Calculated properties

ZnRh₂Se₄ (zinc rhodium selenide) [C2/m]
functional: SevenNet-l3i5 (machine-learned potential)
cell volume V: 279.7 Å³
number of atoms in the cell: 14
volume per atom: 19.98 Å³

CaMgSe₂ (calcium magnesium selenide) [R3̄m]
functional: vdW-DF-C09
volume of the unit cell (hexagonal axes, Z = 3): 274.8 Å³